Calculated properties

Crystal  Symmetry  Case  Method  Remark  Result
Fe₄AgAl₅  P4/mmm  -  r²SCAN  -  shear modulus 80.5 GPa; modulus of elasticity in tension 197 GPa; Poisson's ratio (μ) 0.22; volumetric mass density 5.95 g/cm^3; inverse volume compressibility 117 GPa; A^U 0.85
cubic LaH₂(110) deposited on cubic SrF₂(110), lattice match 3  -  -  r2SCAN+rVV10  -  d_min (film–substrate) 2.52 Å; interfacial dipole 0.896 eV
1L WSSe (S side down) on a Pd(110) electrode  -  -  r2SCAN+rVV10  -  unrelaxed separation energy per unit area 1.54 J m⁻²; interlayer spacing at the contact 2.16 Å; contact work function 4.81 eV
cubic LaPt₂(100) deposited on orthorhombic PdS₂(001)  -  -  r2SCAN+rVV10  -  d_min (film–substrate) 2.35 Å; interfacial dipole -2.11 eV
WMoN  Imma  -  PBEsol+DMFT  -  calculated bandgap energy 0.00 eV
C₁₅H₁₈O₃S₂  Cc  -  r2SCAN+rVV10 shifted to the HSE06 gap  -  refractive index extrapolated to infinite wavelength 1.74; high-frequency dielectric constant ε∞ 3.03; 589 nm refractive index 1.78; long-wavelength birefringence 0.188; birefringence Δn at 589 nm 0.201; νd 22
ZrRhCu  Cmcm  -  r²SCAN  -  reflectivity for light of wavelength 450 nm 51 %; reflectivity for light of wavelength 550 nm 52 %; reflectivity for light of wavelength 633 nm 55 %; reflectivity for light of wavelength 650 nm 56 %
14H-SiC  -  -  r²SCAN  -  electron polaron coupling constant α 0.459; binding energy of the electron polaron 56 meV; electron-polaron mass m_pol 0.58 m₀
AgPt₂Se₃  P3̄m1  electrons as charge carriers  r2SCAN + spin-orbit coupling  The undoped crystal's own electrons and holes change the coefficient by 10 μV/K or more up to 10¹⁸ per cm³ at 300 K, up to 10¹⁹ at 600 K and up to 10²⁰ at 900 K, and the second set's often at heavier doping and lower temperature too. Those values hang on the gap, and on giving electrons and holes the same relaxation time. r2SCAN usually makes a gap too narrow. HSE06 gives these bands a gap of 0.55 eV  thermoelectric power at 600 K and a carrier density of 1e+18 cm⁻³ -231 uV/K; thermoelectric power at 600 K and a carrier density of 1e+19 cm⁻³ -250 uV/K; thermoelectric power at 600 K and a carrier density of 1e+20 cm⁻³ -208 uV/K; thermoelectric power at 600 K and a carrier density of 1e+21 cm⁻³ -73 uV/K
SrZn₂AsN  Cmcm  -  r²SCAN  -  highest polar LO phonon frequency 789 cm^-1
TaSi₄N₇  F4̄3m  -  HSE06  -  average volume per atom 11.3 A^3/atom
Nb₄Co₅Ir₃  P2/m  -  r²SCAN  doubtful  formation energy from the elements -0.26 eV per atom
Ba₅Ta₄O₁₅  P3̄m1  -  r²SCAN  -  bulk modulus K 128 GPa
LiFe₂Rh₃O₈  R3m  -  r2SCAN+U  -  formation energy from the elements -1.39 eV per atom
HoB₁₂  Fm3̄m  -  r²SCAN  -  unscreened plasma frequency 5.4 eV; Fermi-surface rms of the electron group velocity 1.11 ×10⁶ m/s; spin-summed density of states at the Fermi energy 0.07 per eV per atom; electron–phonon mass-enhancement parameter λ 0.29; λtr 0.32; phonon energy ħω where cumulative λtr(ω) reaches λtr/2 38 meV
Hf₂Co₁₂B₇  P6̄  -  r²SCAN  -  electronic density of states at the Fermi level N(EF) 0.44 per eV per atom
CuVO₃  Cm  -  r²SCAN  -  V NQCC (absolute value) 4.80 MHz; highest ν_NQR(V) 0.931 MHz
Sr2HfSe4  P21/m  -  HSE06  -  mean interatomic distance between strontium and its 6 nearest neighbouring atoms 3.205 Å
Rb3Ag2PbCl9  P-3m1  -  r2SCAN+rVV10  -  ε2^inter(0.5 eV) 13; ε2^inter(0.75 eV) 8.3; ε2^inter(1 eV) 5.8; ε2^inter(1.25 eV) 2.4; ε2^inter(1.5 eV) 2.8; ε2^inter(2 eV) 1.2
NaBaBO₃  C2/m  -  r²SCAN  -  electron effective mass mn* (density of states) 0.62 m₀; electron effective density of states (Nc) at 300 K 1.2e+19 cm^-3; energy separation to the next conduction band 1.66 eV; hole eff. mass 5.4 m₀; density of states effective mass of holes 6.0 m₀; effective density of states at the valence band edge at 300 K 3.7e+20 cm^-3
TiTaRuCo  Pmmm  -  PBEsol+DMFT  -  max. long-lived d moment (PM state) 0.868 μ_B; largest instantaneous d-shell magnetic moment 1.589 μ_B
YAg₂Cl₅  C2/c  -  r2SCAN+rVV10  -  formation energy from the elements -1.66 eV per atom
trigonal DyH₃  -  -  r²SCAN  -  mean net atomic charge of Dy from Bader analysis 1.89 e; mean net atomic charge of H from Bader analysis -0.63 e
CuMgBe₂AlO₅(112̄0) surface  R3m  -  r²SCAN  -  surface ionisation energy 3.76 eV
Cs2Ag2ZrS4  C222  -  r2SCAN+rVV10  -  Zr NQCC (absolute value) 1.53 MHz; highest ν_NQR(Zr) 0.440 MHz; principal component of the electric field gradient at the sulfur site 5.48 ×10²¹ V/m²; S-site field-gradient asymmetry parameter 0.64; S NQCC (absolute value) 9.20 MHz; highest ν_NQR(S) 4.90 MHz
CoMnTe₂  P4̄m2  -  r2SCAN+rVV10  -  principal component of the electric field gradient at the cobalt site -2.47 ×10²¹ V/m²; Co-site field-gradient asymmetry parameter 0.71; Co NQCC (absolute value) 25.1 MHz; highest ν_NQR(Co) 5.08 MHz; principal component of the electric field gradient at the manganese site 1.03 ×10²¹ V/m²; Mn-site field-gradient asymmetry parameter 0.24
TiPdCuGa  F4̄3m  -  r²SCAN  metallic, and in good metals electrons carry most of the heat  bulk-to-shear modulus ratio 5.22; speed of longitudinal sound waves 4.92 km s⁻¹; shear-wave speed cs 1.92 km s⁻¹; average speed of sound 2.18 km s⁻¹; T_Debye 268 K; minimum phonon thermal conductivity 0.83 W/(m K)
Co₂Sn₃S₃  R3̄  -  r²SCAN  -  bulk-to-shear modulus ratio 1.45; speed of longitudinal sound waves 5.51 km s⁻¹; shear-wave speed cs 3.30 km s⁻¹; average speed of sound 3.65 km s⁻¹; T_Debye 408 K; minimum phonon thermal conductivity 0.95 W/(m K)
TiTaWRh  P4mm  -  r²SCAN  -  reflectivity for light of wavelength 450 nm 57 %; reflectivity for light of wavelength 550 nm 62 %; reflectivity for light of wavelength 633 nm 67 %; reflectivity for light of wavelength 650 nm 67 %
Y₂VZnN  P4/mmm  -  r²SCAN  -  reflectivity for light of wavelength 450 nm 48 %; reflectivity for light of wavelength 550 nm 51 %; reflectivity for light of wavelength 633 nm 54 %; reflectivity for light of wavelength 650 nm 54 %
K₆Fe₂O₅  Cm  +0.8% [001] uniaxial strain  PBEsol  doubtful  harmonic mean of the directional hole effective masses 6.763 m₀
Zr₂FeNiSb₂  I4̄2d  at a temperature of 600 K  r²SCAN  -  phonon frequency below which 50% of the heat is carried 94 cm^-1; phonon frequency below which 90% of the heat is carried 169 cm^-1